According to r2SCAN, Fe6Ni5Ga (Immm) has a formation energy of -0.12 eV/atom.